Calculated properties

With r2SCAN meta-GGA, we obtain for orthorhombic ZrCo₂SiC (space group Cmcm, no. 63) a volume of 12 Å³/atom.
Calculations on Gd on GaSb(110) with r2SCAN meta-GGA yield an interface energy of -3.02 J/m².